AlCu<sub>3</sub>GaY<sub>2</sub> [#8]
functional: DFT-LDA
density of states within about 0.4 eV of the Fermi energy: 0.554 states/eV per atom
enthalpy of mixing ΔH<sub>mix</sub> from the C2/m end members Y<sub>2</sub>Cu<sub>3</sub>Ga<sub>2</sub> and Y<sub>2</sub>Cu<sub>3</sub>Al<sub>2</sub>: 3.301 meV/atom

ZnSiAs<sub>2</sub>(110) on a P(010) substrate
functional: r2SCAN+rVV10 with HSE06 band edges
valence band discontinuity ΔE<sub>v</sub> (positive if higher in the film): -0.77 eV
conduction band discontinuity ΔE<sub>c</sub> (positive if higher in the film): 0.53 eV

Si<sub>1−x</sub>Ge<sub>x</sub> (x = 0.9375)/Si<sub>1−x</sub>Ge<sub>x</sub> (x = 0.78125), (001) orientation, at the in-plane lattice constant of Si
functional: HSE06+SOC
conduction band discontinuity ΔE<sub>c</sub> (positive if higher in the second layer): -0.0744 eV
valence band discontinuity ΔE<sub>v</sub> (positive if higher in the first layer): 0.165 eV
calculated band gap of the first layer: 0.498 eV
calculated band gap of the second layer: 0.590 eV

Cs<sub>3</sub>LiMoO<sub>8</sub>W [#156]
functional: PET-OMat-S (machine-learned potential)
lowest optical phonon frequency at Γ (imaginary shown as negative): 20.13 1/cm